DFT results

1. D019 Ti3In [P63/mmc]: derived from r2SCAN and from the RPA on formation and cohesion (on r2SCAN's orbitals) volumetric heat of formation (RPA, exothermic positive) 1.54 kJ/cm³